formula, symmetry, method, result
Fe3MnB3, "Pnma, No. 62", DFT (r2SCAN), cell volume V (Z = 4) 242.2 Å³; volume per atom 8.650 Å³
monoclinic MnLi2O3, -, r2SCAN+U, unit cell volume 197.3 Å³; number of atoms in the cell 24; volume per atom 8.220 Å³
ReWAlO8, "Cm, No. 8", DFT (r2SCAN), unit cell volume (22 atoms) 310.6 Å³; volume per atom 14.12 Å³
thallium metaperiodate, "I41/a, No. 88", DFT (r2SCAN), cell volume (24 atoms) 442.3 Å³
Sc2Zn2S5, "P21/c, No. 14", r2SCAN+rVV10, volume of the conventional unit cell (Z = 2) 353.0 Å³
MgZn4S5, R-3m, SevenNet-0 (machine-learned potential), volume of the conventional unit cell (hexagonal axes) 506.4 Å³; number of atoms in the cell 30
MoPb3O6, "C2/m, No. 12", PET-MAD-S 1.6 (machine-learned potential), cell volume V (Z = 2) 310.2 Å³
Zn2SnCdTe4, "C2/m, No. 12", MACE-MPA-0 (machine-learned potential), unit cell volume (Z = 2) 434.1 Å³
metallic silver, -, DFT (LDA), cell volume (4 atoms) 64.16 Å³
AgLi2F4, "P21/c, No. 14", DFT (r2SCAN), volume of the unit cell (14 atoms) 171.2 Å³
AlGa2CuIr2Ti3, "Amm2, No. 38", hybrid DFT (HSE06), cell volume V 264.5 Å³; number of formula units Z 2
CuLaS2, "Pnma, No. 62", DFT (PBE), unit cell volume 377.4 Å³; number of atoms in the cell 16